## CaTi2WO8 in C2/m, no. 12
HSE06 results
unit cell volume: 295.5 Å³
number of formula units Z: 2